DFT results

CdPd3Zr2 [P4mm] by r²SCAN => conventional cell volume 108.3 Å³, number of atoms in the cell 6, volume per atom 18.05 Å³
anatase (O2Ti) by GGA-PBEsol => unit cell volume (Z = 4) 135.9 Å³
Cl6Gd3N [P-1] by r2SCAN+rVV10 => unit cell volume (20 atoms) 473.8 Å³
CNb2 [R-3m] by r²SCAN => cell volume (hexagonal axes) 128.0 Å³, number of atoms in the cell 9